Calculated properties

F5IrTi (Amm2, no. 38) | r²SCAN+U | volume of the unit cell: 1999 Å³ | number of formula units Z: 22
Fe3Pd4 (C2/m, no. 12) | r2SCAN meta-GGA | unit-cell volume: 195.2 Å³ | number of formula units Z: 2
Cu2S2Sr (P-3m1, no. 164) | r²SCAN+rVV10 | volume of the unit cell (5 atoms): 91.30 Å³
1T-Sc2CCl2 (P-3m1) | r²SCAN+rVV10 | cell volume: 90.15 Å³ | number of formula units Z: 1
VW2 (I4/mmm, no. 139) | DFT-LDA | cell volume V: 86.78 Å³ | number of formula units Z: 2 | volume per atom: 14.46 Å³
Al6CuNiRh4 (C2/m, no. 12) | MACE-MPA-0 (machine-learned potential) | cell volume (24 atoms): 318.5 Å³
ordered GaP0.25As0.5Sb0.25 (P-4m2, no. 115) | PET-OMat-S (machine-learned potential) | unit cell volume: 196.1 Å³ | number of atoms in the cell: 8 | volume per atom: 24.51 Å³
GeO4Si (P21/c, no. 14) | rigid-ion Morse (force field) | cell volume V: 106.5 Å³ | number of formula units Z: 2
CsNbO3 (R3m, no. 160) | r2SCAN meta-GGA | volume of the conventional unit cell (hexagonal axes, Z = 3): 230.8 Å³
GePdPtSi (Pmc21, no. 26) | DFT (PBEsol) | unit-cell volume (Z = 2): 123.2 Å³
Mo5V (Cmmm, no. 65) | PET-OMat-S (machine-learned potential) | cell volume V: 184.5 Å³ | number of atoms in the cell: 12 | volume per atom: 15.37 Å³
antifluorite Li2Te (Fm-3m) | DFT-LDA | volume of the unit cell: 258.7 Å³ | number of atoms in the cell: 12